Simulation summary

TaCo2Al (P4/mmm) was studied in LDA, where its conventional cell volume equals 48.39 Å³, its number of atoms in the cell equals 4 and its volume per atom equals 12.10 Å³.
Within r2SCAN, Ba2RhNbO6 (P4/mmm) is found to have a conventional cell volume (Z = 1) of 133.5 Å³ and a volume per atom of 13.35 Å³.
Ir3Ni2 (I4/mmm) was studied in PET-OMat-S (machine-learned potential), where its conventional cell volume (10 atoms) equals 131.0 Å³ and its volume per atom equals 13.10 Å³.
SiSn (P6_3/mmc) was studied in PBE, where its conventional cell volume equals 93.39 Å³, its number of atoms in the cell equals 4 and its volume per atom equals 23.35 Å³.
SbAsP2 (P1) was studied in LDA, where its conventional cell volume (Z = 1) equals 85.99 Å³ and its volume per atom equals 21.50 Å³.
PbZrO3 (P4mm) was studied in MACE-MPA-0 (machine-learned potential), where its conventional cell volume equals 75.97 Å³ and its number of formula units Z equals 1.
Within PBE+U, Ba2CoSbO6 (C2/c) is found to have a conventional cell volume (40 atoms) of 550.8 Å³.
Pd2PtGe (Fmmm) was studied in r2SCAN, where its conventional cell volume (Z = 8) equals 481.3 Å³ and its volume per atom equals 15.04 Å³.
Within SevenNet-0 (machine-learned potential), Pb6HfO8 (Fm-3m) is found to have a conventional cell volume (60 atoms) of 1116 Å³.
RbMnF4 (R-3) was studied in PBE, where its conventional cell volume (hexagonal axes) equals 963.9 Å³ and its number of atoms in the cell equals 54.
Mg2BeS3 (Cc) was studied in PET-OMat-S (machine-learned potential), where its conventional cell volume equals 476.4 Å³ and its number of formula units Z equals 4.
Within MACE-MPA-0 (machine-learned potential), W3Mo4 (Fmm2) is found to have a conventional cell volume (Z = 4) of 443.1 Å³.